Simulation summary

Compound & Space group & Method & Result \\
\hline
SnGe2Te3 & Cm & DFT-PBE & unit-cell volume (12 atoms) 356.6 Å³; volume per atom 29.72 Å³ \\
W2S3Te & P3m1, #156 & PBE+D3(BJ) & cell volume 113.4 Å³; number of formula units Z 1 \\
CrF2 & P21/c, #14 & LAK & unit cell volume (6 atoms) 79.20 Å³ \\
Zr6SnBi2 & P-62m, #189 & DFT-PBEsol & unit cell volume 206.9 Å³; number of atoms in the cell 9; volume per atom 22.99 Å³ \\
Fe3CoNi2 & C2/m & PET-OMat-S (machine-learned potential) & unit cell volume (12 atoms) 135.0 Å³ \\
CuNi2AuIn2 & Cmmm & DFT-r2SCAN & cell volume (12 atoms) 204.6 Å³; volume per atom 17.05 Å³ \\
La2Pt3SnSi4 & P-4m2, #115 & DFT-r2SCAN & unit cell volume 191.4 Å³; number of atoms in the cell 10 \\
Cr3Se3S & Cm, #8 & DFT-r2SCAN & conventional cell volume 271.7 Å³; number of atoms in the cell 14 \\
PtCu5 & P2/m, #10 & EAM (force field) & unit cell volume 70.20 Å³; number of formula units Z 1; volume per atom 11.70 Å³ \\
AgAlS2 & P3m1, #156 & DFT-PBEsol & conventional cell volume 71.47 Å³; number of formula units Z 1 \\
TiCoNiAl & P4mm, #99 & SCAN & conventional cell volume 48.91 Å³; number of atoms in the cell 4; volume per atom 12.23 Å³ \\
Mn4SiTe2 & I4/mmm, #139 & r²SCAN+rVV10 & unit cell volume 323.1 Å³; number of atoms in the cell 14 \\